First-principles data

HfTi3Ni2Si4 (Amm2) was studied in MACE-MPA-0 (machine-learned potential), where its unit cell volume equals 285.7 Å³ and its number of atoms in the cell equals 20. Hg7Sn (Fm-3m) was studied in GAM, where its cell volume (32 atoms) equals 1075 Å³. mercuric chloride (No. 166) was studied in r²SCAN+rVV10, where its unit-cell volume (hexagonal axes) equals 228.6 Å³, its number of formula units Z equals 3 and its volume per atom equals 25.40 Å³. Within DFT-r2SCAN, Ti4AlC2Sb (P-6m2) is found to have a conventional cell volume (8 atoms) of 115.2 Å³.